Task: estimate the DFT (r2SCAN) result for V2Rh9Al (P4/mmm).
Answer: unscreened plasma energy of the conduction electrons 4.83 eV, lowest principal unscreened plasma frequency 3.93 eV, lowest-energy plasmon 22.29 eV, −ε_1/ε_2 at 633 nm 0.28, absorptance averaged over the solar spectrum in the opaque limit 28 % and visible transmittance T_vis at a film thickness of 10 nm 7 %

Task: estimate the DFT (r2SCAN) result for HfCoB4 (Pbam, #55).
Answer: unscreened plasma energy of the conduction electrons 2.95 eV, lowest principal unscreened plasma frequency 2.34 eV, lowest-energy plasmon 23.17 eV, absorptance averaged over the solar spectrum in the opaque limit 48 %, visible transmittance T_vis at a film thickness of 10 nm 32 % and spectral extent of optical hyperbolicity 0.00 eV

Task: estimate the DFT (r2SCAN) result for Ag3Bi3AlS8 (R-3m).
Answer: unscreened plasma energy of the conduction electrons 2.56 eV, lowest principal unscreened plasma frequency 2.23 eV, lowest-energy plasmon 17.17 eV, absorptance averaged over the solar spectrum in the opaque limit 63 %, visible transmittance T_vis at a film thickness of 10 nm 34 % and spectral extent of optical hyperbolicity 0.00 eV

Task: estimate the DFT (r2SCAN) result for Ce4PaO10 (I4/mmm, #139).
Answer: unscreened plasma energy of the conduction electrons 0.67 eV, lowest-energy plasmon 14.84 eV, absorptance averaged over the solar spectrum in the opaque limit 81 %, visible transmittance T_vis at a film thickness of 10 nm 88 % and average interband ε₂ between 800 and 2500 nm 0.65

Task: estimate the DFT (r2SCAN) result for Mg4AgIn5 (P4/mmm, #123).
Answer: unscreened plasma energy of the conduction electrons 8.02 eV, lowest principal unscreened plasma frequency 6.72 eV, lowest-energy plasmon 11.32 eV, −ε_1/ε_2 at 633 nm 0.88, absorptance averaged over the solar spectrum in the opaque limit 16 % and visible transmittance T_vis at a film thickness of 10 nm 14 %

Q: What does DFT (r2SCAN) give for YAg6In6 (Immm, #71)?
A: The unscreened plasma energy of the conduction electrons is 5.05 eV, the lowest principal unscreened plasma frequency is 4.89 eV, the lowest-energy plasmon is 10.63 eV, the −ε_1/ε_2 at 633 nm is 0.41, the absorptance averaged over the solar spectrum in the opaque limit is 31 % and the visible transmittance T_vis at a film thickness of 10 nm is 16 %.

Task: estimate the DFT (r2SCAN) result for La2Cu3Sn (Fmmm, #69).
Answer: unscreened plasma energy of the conduction electrons 2.79 eV, lowest principal unscreened plasma frequency 2.36 eV, lowest-energy plasmon 12.12 eV, −ε_1/ε_2 at 633 nm 0.30, absorptance averaged over the solar spectrum in the opaque limit 42 % and visible transmittance T_vis at a film thickness of 10 nm 36 %

Task: estimate the DFT (r2SCAN) result for ZrCoRhAl (F-43m).
Answer: unscreened plasma energy of the conduction electrons 3.35 eV, lowest-energy plasmon 15.62 eV, absorptance averaged over the solar spectrum in the opaque limit 52 %, visible transmittance T_vis at a film thickness of 10 nm 23 % and average interband ε₂ between 800 and 2500 nm 20

Q: What does DFT (r2SCAN) give for Sc3As (Pnma, #62)?
A: The unscreened plasma energy of the conduction electrons is 1.13 eV, the lowest principal unscreened plasma frequency is 0.92 eV, the lowest-energy plasmon is 15.60 eV, the −ε_1/ε_2 at 633 nm is 0.00, the absorptance averaged over the solar spectrum in the opaque limit is 51 % and the visible transmittance T_vis at a film thickness of 10 nm is 38 %.

Q: What does DFT (r2SCAN) give for CaIrSb (Pnma, #62)?
A: The unscreened plasma energy of the conduction electrons is 3.76 eV, the lowest principal unscreened plasma frequency is 3.04 eV, the lowest-energy plasmon is 16.25 eV, the −ε_1/ε_2 at 633 nm is 0.13, the absorptance averaged over the solar spectrum in the opaque limit is 46 % and the visible transmittance T_vis at a film thickness of 10 nm is 44 %.

Q: What does DFT (r2SCAN) give for AgZn3 (Imm2, #44)?
A: The unscreened plasma energy of the conduction electrons is 8.87 eV, the lowest principal unscreened plasma frequency is 8.69 eV, the lowest-energy plasmon is 11.52 eV, the −ε_1/ε_2 at 633 nm is 0.20, the absorptance averaged over the solar spectrum in the opaque limit is 24 % and the visible transmittance T_vis at a film thickness of 10 nm is 13 %.

Q: What does DFT (r2SCAN) give for Ta3Ga (I-4, #82)?
A: The unscreened plasma energy of the conduction electrons is 1.74 eV, the lowest principal unscreened plasma frequency is 1.68 eV, the lowest-energy plasmon is 20.29 eV, the absorptance averaged over the solar spectrum in the opaque limit is 43 %, the visible transmittance T_vis at a film thickness of 10 nm is 21 % and the spectral extent of optical hyperbolicity is 0.00 eV.

Task: estimate the DFT (r2SCAN) result for BaSrAu2 (Amm2, #38).
Answer: unscreened plasma energy of the conduction electrons 3.86 eV, lowest principal unscreened plasma frequency 3.14 eV, lowest-energy plasmon 2.13 eV, transparency bandwidth above the plasmon resonance 0.00 eV, −ε_1/ε_2 at 633 nm 0.76 and absorptance averaged over the solar spectrum in the opaque limit 45 %

Q: What does DFT (r2SCAN) give for SrAu6Ge4 (I-42m, #121)?
A: The unscreened plasma energy of the conduction electrons is 3.99 eV, the lowest principal unscreened plasma frequency is 3.85 eV, the lowest-energy plasmon is 12.32 eV, the −ε_1/ε_2 at 633 nm is 0.42, the absorptance averaged over the solar spectrum in the opaque limit is 33 % and the visible transmittance T_vis at a film thickness of 10 nm is 21 %.

Q: What does DFT (r2SCAN) give for CeCoPH (P4/nmm, #129)?
A: The unscreened plasma energy of the conduction electrons is 2.33 eV, the lowest-energy plasmon is 16.36 eV, the absorptance averaged over the solar spectrum in the opaque limit is 53 %, the visible transmittance T_vis at a film thickness of 10 nm is 27 %, the spectral extent of optical hyperbolicity is 0.00 eV and the average interband ε₂ between 800 and 2500 nm is 20.

Task: estimate the DFT (r2SCAN) result for Sr3Cd8Ge4 (I4/mmm, #139).
Answer: unscreened plasma energy of the conduction electrons 3.93 eV, lowest principal unscreened plasma frequency 1.86 eV, lowest-energy plasmon 10.48 eV, absorptance averaged over the solar spectrum in the opaque limit 47 %, visible transmittance T_vis at a film thickness of 10 nm 24 % and spectral extent of optical hyperbolicity 0.37 eV